Simulation summary

Compound	Symmetry	System	Functional	Mean distance to the nearest neighbour [Å]	Shortest distance from S to its first shell of neighbours [Å]	Longest distance from S to its first shell of neighbours [Å]
BeCd5S3Te3	Cm	-3.6% biaxial (001) strain at constant perpendicular cell length	DFT (r2SCAN)	2.436	2.066	2.528